DFT results

AuCdCsS₂ (space group Cmme, no. 67) by r2SCAN+D4 → conventional cell volume 562.6 Å³, number of atoms in the cell 20
NRe₂ (space group P6₃/mmc, no. 194) by PBEsol → cell volume V (Z = 2) 67.71 Å³, volume per atom 11.29 Å³
Ge₂N₆SiSn₃ (space group C2/m, no. 12) by PBEsol → cell volume V (24 atoms) 290.6 Å³
C₄NbTa₃ (space group Cmmm, no. 65) by r2SCAN → volume of the unit cell 178.8 Å³, number of formula units Z 2
Be₇Fe₆ (space group R3̄m, no. 166) by r2SCAN → unit-cell volume (hexagonal axes) 364.6 Å³, number of formula units Z 3, volume per atom 9.350 Å³
Ni₃Si (trinickel silicide) (space group Pm3̄m, no. 221) by RPBE → volume of the unit cell (Z = 1) 44.12 Å³
K4H4TeS3 (space group P1) by r2SCAN → unit cell volume 282.1 Å³, number of atoms in the cell 12, volume per atom 23.51 Å³
BaGa₂O₆Zr (space group P4/mmm, no. 123) by rSCAN → cell volume (Z = 1) 113.1 Å³, volume per atom 11.31 Å³